orthorhombic La5Ti5O17 [Pnnm] by r²SCAN+U → D_calc 5.86 g/cm³
cubic Ti3VFe2C [Fd-3m] by DFT (r2SCAN) → D_calc 5.80 g/cm³, energy relative to competing phases 50 meV atom⁻¹, crystal binding energy relative to isolated atoms 5.49 eV per atom, total density of states (TDOS) at EF 0.71 per eV per atom
rhombohedral strontium nitride bromide [R-3m] by DFT (r2SCAN) → D_calc 4.55 g/cm³, energy relative to competing phases -109 meV atom⁻¹, crystal binding energy relative to isolated atoms 3.95 eV per atom
tetragonal Mg2CdIn6Ge3P12 [I-42m] by DFT (r2SCAN) → D_calc 4.16 g/cm³, energy relative to competing phases 7 meV atom⁻¹, crystal binding energy relative to isolated atoms 3.31 eV per atom